Simulation summary

EV93 predicts that a (11-20) slab of Pb2CdSTe2 in P-3m1 (8.7 Å film) has a surface ionization potential of 4.43 eV.
r²SCAN predicts that a (110) slab of lanthanum yttrium oxide (LaY7O12) in C2/c (YO2-terminated, with O beneath, from the bulk band edges) has a surface ionization potential of 4.70 eV.
r²SCAN gives a (211) slab of Mg4P6N12Se in I-43m (terminated by half a plane of N, with N beneath, from the bulk band edges) a surface ionization potential of 6.62 eV.
r²SCAN gives a (110) slab of Ge7Si25 in P1 (Ge4Si4-terminated, with GeSi7 beneath, from the bulk band edges) a surface ionization potential of 4.85 eV.
r²SCAN predicts that the (01-1) surface of Cu2InAlSe3S in P1 (ending in Se over Al, from the bulk band edges) has a surface ionization potential of 5.22 eV.
r²SCAN predicts that a (010) slab of YMg2SbO6 in C2/m has a surface ionization potential of 6.25 eV.
OFR2 gives the (110) surface of Ga2GeS in I-42d (7.9 Å film) a surface ionization potential of 4.91 eV.
r²SCAN gives a (110) slab of strontium copper fluoride (Sr2CuF6) in Cmce (terminated by half a plane of F, with Sr beneath, from the bulk band edges) a surface ionization potential of 6.25 eV.
r²SCAN gives a (100) slab of LiHgAsO4 in Pnma a surface ionization potential of 6.84 eV.
r²SCAN gives a (001) slab of SrCaYBiO6 in P-1 (SrCaO2-terminated, with O beneath, from the bulk band edges) a surface ionization potential of 5.01 eV.
r²SCAN+rVV10 gives the (001) surface of CsAlTe2 in C2/c a surface ionization potential of 4.60 eV.
HSE06 predicts that a (100) slab of rubidium samarium fluoride (RbSm3F10) in Fm-3m (Sm-terminated, with half a plane of Rb and 4 F beneath, from the bulk band edges) (remark: 4f levels left out) has a surface ionization potential of 9.00 eV.